Simulation summary

rhombohedral RbHSO₃ (space group R3m) was studied in r²SCAN, where its cell volume V (hexagonal axes, Z = 3) equals 273.6 Å³.
Within r²SCAN, tetragonal Mg₄PdAg₂Bi (space group P4/mmm) is found to have a cell volume V of 155.2 Å³ and a number of atoms in the cell of 8.
Rh2Ir7C (space group P-3m1) was studied in r²SCAN, where its cell volume V (Z = 1) equals 133.5 Å³.
TaNbC2 (space group R-3m) was studied in GGA-PBE, where its cell volume V (hexagonal axes, 12 atoms) equals 136.1 Å³ and its volume per atom equals 11.34 Å³.
Within r²SCAN, orthorhombic La₂Cu₂Sn (space group Cmmm) is found to have a cell volume V of 244.6 Å³ and a number of formula units Z of 2.
Within GGA-PBE, Zn2In2S5 (space group R3m) is found to have a cell volume V (hexagonal axes) of 616.7 Å³ and a number of atoms in the cell of 27.
Within MACE-MPA-0 (machine-learned potential), tetragonal CsKOsO₄ (space group I4̄) is found to have a cell volume V of 374.8 Å³, a number of atoms in the cell of 14 and a volume per atom of 26.77 Å³.
trigonal BaSr₂Zr₂PbO₉ (space group P3m1) was studied in mBEEF, where its cell volume V equals 222.0 Å³ and its number of formula units Z equals 1.
Within r2SCAN+rVV10, orthorhombic Ge₂S₃F₂ (space group C222₁) is found to have a cell volume V of 2838 Å³ and a number of formula units Z of 20.
B1 InAs was studied in HSE06, where its cell volume V (8 atoms) equals 182.9 Å³ and its volume per atom equals 22.86 Å³.
Within SOGGA, tetragonal Ir₅CoNi₂ (space group I4/mmm) is found to have a cell volume V of 204.3 Å³, a number of atoms in the cell of 16 and a volume per atom of 12.77 Å³.
trigonal Cs₂Br₂ClF₃ (space group P3m1) was studied in HSE06, where its cell volume V equals 288.1 Å³ and its number of atoms in the cell equals 8.
trigonal CsScCdBr₆ (space group P312) was studied in r²SCAN, where its cell volume V (Z = 1) equals 352.8 Å³.
Within GGA-PBEsol, tetragonal SrCuScN (space group P4/nmm) is found to have a cell volume V (Z = 2) of 152.6 Å³ and a volume per atom of 19.08 Å³.
TaMo2 (space group I4/mmm) was studied in GGA-PBEsol, where its cell volume V equals 96.04 Å³, its number of formula units Z equals 2 and its volume per atom equals 16.01 Å³.
monoclinic AgTiF₆ (space group C2) was studied in r2SCAN+U, where its cell volume V equals 457.0 Å³ and its number of atoms in the cell equals 32.
Within r2SCAN+rVV10, orthorhombic KCaBr₃ (space group Cmcm) is found to have a cell volume V of 627.8 Å³, a number of atoms in the cell of 20 and a volume per atom of 31.39 Å³.
Within r2SCAN+rVV10, Ni2CuIn2 (space group P3m1) is found to have a cell volume V (Z = 1) of 78.03 Å³.
Within LDA, rhombohedral Al₃Ga₃WO₁₂ (space group R3) is found to have a cell volume V (hexagonal axes, 57 atoms) of 532.2 Å³ and a volume per atom of 9.337 Å³.
Within HSE12s, tetragonal HfCr₅Ga₂ (space group P4̄m2) is found to have a cell volume V (8 atoms) of 105.2 Å³.
Within r²SCAN, cubic TiCoRuAl (space group F4̄3m) is found to have a cell volume V of 207.2 Å³ and a number of formula units Z of 4.
Within HSE06, tetragonal W₂P (space group I4/mcm) is found to have a cell volume V of 168.4 Å³ and a number of atoms in the cell of 12.
Within PET-OMat-S (machine-learned potential), orthorhombic Ga₂Al₂AsP₃ (space group Fmm2) is found to have a cell volume V of 688.6 Å³ and a number of formula units Z of 4.
trigonal SrAlSnH (space group P3m1) was studied in PET-OMat-S (machine-learned potential), where its cell volume V (Z = 1) equals 90.36 Å³ and its volume per atom equals 22.59 Å³.
Within PET-OMAD-S (machine-learned potential), monoclinic Sr₃In₂Ge₄ (space group C2/m) is found to have a cell volume V (18 atoms) of 468.3 Å³ and a volume per atom of 26.02 Å³.
monoclinic Au₃In₃S₃Te₂Se (space group Cm) was studied in HSE06 (remark: doubtful: this method may have relaxed the cell to another structure than the given one), where its cell volume V (Z = 2) equals 715.3 Å³.
Within r2SCAN+rVV10, orthorhombic Ba₂SiP₄ (space group Pnma) is found to have a cell volume V of 1452 Å³, a number of atoms in the cell of 56 and a volume per atom of 25.93 Å³.
monoclinic LiSbO₂ (space group C2/c) was studied in rev-vdW-DF2, where its cell volume V (16 atoms) equals 248.3 Å³.
Within PET-OMAD-S (machine-learned potential), monoclinic CdMg₂S₃ (space group Cm) is found to have a cell volume V (12 atoms) of 279.1 Å³.
cubic RuPtBe₂ (space group Fm3̄m) was studied in GGA-PBEsol, where its cell volume V equals 172.3 Å³, its number of formula units Z equals 4 and its volume per atom equals 10.77 Å³.
Within GGA-PBE, triclinic BP₃N₆ (space group P1̄) is found to have a cell volume V (Z = 2) of 199.6 Å³.
ReMoS2Te2 (space group P3m1) was studied in PBE+D3(BJ), where its cell volume V (Z = 1) equals 119.3 Å³.